tetragonal PoGa2Te4 (space group I4/m, no. 87) / r2SCAN / unit cell volume (14 atoms) 470.2 Å³ / volume per atom 33.59 Å³
orthorhombic AuPt (space group Pmmn, no. 59) / PBEsol / volume of the unit cell (Z = 2) 63.99 Å³ / volume per atom 16.00 Å³
Zn2PbSn (space group Pm) / revPBE / unit cell volume 94.76 Å³ / number of atoms in the cell 4
Be2Cm2GeO7 (space group P-421m) / r2SCAN / unit cell volume 278.2 Å³ / number of atoms in the cell 24
ScInO3 (space group R3c) / LDA / unit-cell volume (hexagonal axes, Z = 6) 356.6 Å³ / volume per atom 11.89 Å³
tetragonal RbZnAs (space group P4/nmm, no. 129) / PET-MAD-S 1.6 (machine-learned potential) / conventional cell volume (6 atoms) 158.6 Å³ / volume per atom 26.44 Å³
trigonal Ga6Al2Se5S3 (space group P3m1, no. 156) / r²SCAN+D3(BJ) / volume of the unit cell 374.2 Å³ / number of formula units Z 1
monoclinic K2ScInO4 (space group P2/m, no. 10) / HSE06 / volume of the unit cell (Z = 1) 113.5 Å³
orthorhombic Co3Pd3In2Sn2 (space group Pmm2, no. 25) / PBEsol / conventional cell volume 168.5 Å³ / number of atoms in the cell 10
monoclinic Cu2CdGeTeS3 (space group Cm, no. 8) / r2SCAN / unit cell volume 348.0 Å³ / number of formula units Z 2
orthorhombic BaMg5Pt2 (space group Immm, no. 71) / r²SCAN+SOC / conventional cell volume (16 atoms) 376.9 Å³
Al5GeSe4 (space group P31m) / r2SCAN / conventional cell volume (30 atoms) 753.0 Å³